First-principles data

- Ga2(SeO3)3 (space group P63/m): r2SCAN meta-GGA linear pressure coefficient of E$_{g}$ 170 meV/GPa, calculated hydrostatic deformation potential of the gap (dE_g/dlnV) -8.36 eV, calculated volume deformation potential of the minimum direct band gap -8.60 eV, B 49.3 GPa
- orthorhombic caesium lead bromide: r²SCAN+rVV10 linear pressure coefficient of E$_{g}$ -52.9 meV/GPa, calculated hydrostatic deformation potential of the gap (dE_g/dlnV) 0.96 eV, calculated volume deformation potential of the minimum direct band gap 0.96 eV, B 18.2 GPa [measured: bulk modulus 15.5 GPa]
- rhombohedral As$_{2}$Ba$_{2}$O$_{8}$Sr (space group R-3m, rhombohedral): r2SCAN meta-GGA linear pressure coefficient of E$_{g}$ 68.4 meV/GPa, calculated hydrostatic deformation potential of the gap (dE_g/dlnV) -5.49 eV, calculated volume deformation potential of the minimum direct band gap -4.99 eV, B 80.2 GPa
- Sr3Al2N4 (space group C2/c): r2SCAN meta-GGA linear pressure coefficient of E$_{g}$ 0.9 meV/GPa, calculated hydrostatic deformation potential of the gap (dE_g/dlnV) -0.09 eV, calculated volume deformation potential of the minimum direct band gap -0.26 eV, B 101 GPa